Computed values

Calculations on indium aluminum antimonide (InAl3Sb4) (space group Pmm2) with PBEsol+D3(BJ) yield a cell volume V (8 atoms) of 238.3 Å³.